Au3 Ge4 Rh1 Sr2 (P-4m2, no. 115) was studied in DFT (r2SCAN), where its unit cell volume (Z = 1) equals 208.4 Å³. Co8 Mo1 Ti1 W2 (P3m1, no. 156) was studied in MACE-MPA-0 (machine-learned potential), where its unit cell volume equals 145.9 Å³ and its number of formula units Z equals 1. Within r2SCAN+rVV10, B1 S3 Se1 V1 (C2/m, no. 12) is found to have a unit cell volume (24 atoms) of 442.6 Å³ and a volume per atom of 18.44 Å³. Al2 In1 N6 Y3 (P3m1, no. 156) was studied in PET-MAD-S 1.6 (machine-learned potential), where its unit cell volume (12 atoms) equals 180.7 Å³. Within PET-OMat-S+D3(BJ) (machine-learned potential), Cd4 Te5 Zn1 (I-4m2, no. 119) is found to have a conventional cell volume of 666.5 Å³ and a number of formula units Z of 2. Within DFT-PBE, BaAuSi (P63/mmc) is found to have a unit cell volume of 164.9 Å³ and a number of formula units Z of 2. CaHgF3 (R3c) was studied in PET-MAD-S 1.6 (machine-learned potential), where its unit-cell volume (hexagonal axes, 30 atoms) equals 495.5 Å³. K1 Si4 Y3 (Pmmn, no. 59) was studied in DFT (r2SCAN), where its cell volume equals 379.0 Å³ and its number of formula units Z equals 2. Within BLYP, GdRh2 (Fd-3m) is found to have a volume of the unit cell (Z = 8) of 456.2 Å³ and a volume per atom of 19.01 Å³. Mn3GaN (Pm-3m) was studied in DFT-PBE, where its unit-cell volume equals 53.54 Å³ and its number of atoms in the cell equals 5. Within rigid-ion Morse (force field), Ge1 O4 Si1 (Cc, no. 9) is found to have a volume of the conventional unit cell of 363.0 Å³, a number of formula units Z of 4 and a volume per atom of 15.13 Å³. Within DFT (r2SCAN), bismuth orthoborate (BiBO3) (R-3c, no. 167) is found to have a unit-cell volume (hexagonal axes, 30 atoms) of 391.2 Å³. Within r2SCAN+U, Ba6 Ni5 O15 (R32, no. 155) is found to have a unit-cell volume (hexagonal axes, 78 atoms) of 1088 Å³ and a volume per atom of 13.95 Å³. Within MACE-MPA-0 (machine-learned potential), Ag1 Fe1 Pt6 (P4/mmm, no. 123) is found to have a cell volume of 123.2 Å³ and a number of formula units Z of 1. Within r2SCAN+rVV10, Br1 Mo1 O4 Sm1 (C2/m, no. 12) is found to have a unit cell volume of 514.4 Å³, a number of formula units Z of 4 and a volume per atom of 18.37 Å³. Within hybrid DFT (HSE06), Ga1 Lu1 O3 (Imma, no. 74) is found to have a unit-cell volume of 218.7 Å³ and a number of formula units Z of 4. C1 Mg1 Ni3 (Pm-3m, no. 221) was studied in BEEF-vdW, where its cell volume (Z = 1) equals 56.65 Å³. Within DFT-PBE, hexagonal close-packed platinum is found to have a conventional cell volume of 31.49 Å³, a number of atoms in the cell of 2 and a volume per atom of 15.75 Å³. Within SevenNet-0 (machine-learned potential), K1 La1 O6 Zr2 (P4/mmm, no. 123) is found to have a volume of the unit cell (Z = 1) of 145.9 Å³. CeAu6Si2 (P4/mmm) was studied in DFT (r2SCAN), where its volume of the conventional unit cell (9 atoms) equals 164.8 Å³. Within r2SCAN+rVV10, C10H18CuN4O14P4 (P-1, no. 2) is found to have a cell volume V of 479.4 Å³ and a number of formula units Z of 1. Ag1 Cu2 H1 O10 S2 (C2/m, no. 12) was studied in DFT (r2SCAN), where its cell volume equals 355.2 Å³ and its number of atoms in the cell equals 32. La2 S2 Te1 (R3m, no. 160) was studied in optPBE-vdW, where its cell volume V (hexagonal axes) equals 494.4 Å³ and its number of atoms in the cell equals 15. Within DFT-PBEsol, Cu1 Pd2 V1 (P4/mmm, no. 123) is found to have a cell volume (4 atoms) of 53.30 Å³.